{"formula": "LiFe(CO3)(SO4)", "sg": "P21", "xc": "hybrid DFT (HSE06)", "maximum magnitude of the atomic-sphere moment μ(Fe) [Bohr magnetons]": 4.06, "maximum magnitude of the atomic-sphere moment μ(O) [Bohr magnetons]": 0.10}
{"formula": "ZnCoAs₂O₇", "sg": "P2₁/c", "xc": "hybrid DFT (HSE06)", "maximum magnitude of the atomic-sphere moment μ(Co) [Bohr magnetons]": 2.58}
{"formula": "Mg3(AsO4)2", "sg": "I-4", "xc": "hybrid DFT (HSE06)", "theoretical minimum vertical gap between the valence and conduction bands [eV]": 5.64, "theoretical band gap with SOC [eV]": 5.45}
{"formula": "MgCu2SiS3Se", "sg": "Cm", "xc": "HISS+SOC", "minimum optical phonon frequency ω_min at the Γ point (imaginary modes negative) [cm^-1]": 80.95}